Calculated properties

Formula, Symmetry, Functional, Result
ordered W0.5Mo0.5Al, Cmmm, DFT (r2SCAN), cell volume 121.9 Å³; number of atoms in the cell 8
BaPtAlSn2, Imm2, hybrid DFT (HSE06), volume of the unit cell (10 atoms) 251.7 Å³
LaRuSi, P4/nmm, DFT (r2SCAN), cell volume V (6 atoms) 129.7 Å³
MnFe5Al4, P4/mmm, MACE-MPA-0 (machine-learned potential), unit-cell volume 115.3 Å³; number of atoms in the cell 10